| Crystal | Space group | Method | Free f ion's effective moment at 300 K [μB] |
|---|---|---|---|
| trigonal Cu2LiP2Yb | P-3m1 | the free ion's multiplets | 4.5 |
| monoclinic ClEuO4W | C2/m | the free ion's multiplets | 3.1 |
| anti-Th3P4-type Bi3Sm4 | - | the free ion's multiplets | 1.6 |
| hexagonal Sb5Sm3Zr | P6_3/mcm | the free ion's multiplets | 1.6 |
| orthorhombic AuYb | Pnma | the free ion's multiplets | 0.00 |
| YbNiPF | P4/nmm | the free ion's multiplets | 0.00 |
| EuScO3 | Pnma | the free ion's multiplets | 3.1 |
| orthorhombic EuLi3MoN4 | I222 | the free ion's multiplets | 3.1 |
| hexagonal AsPtU | P6_3/mmc | the free ion's multiplets | 3.7 |
| trigonal EuIO6Zn | P312 | the free ion's multiplets | 3.1 |
| rhombohedral EuNaS2 | R-3m | the free ion's multiplets | 3.1 |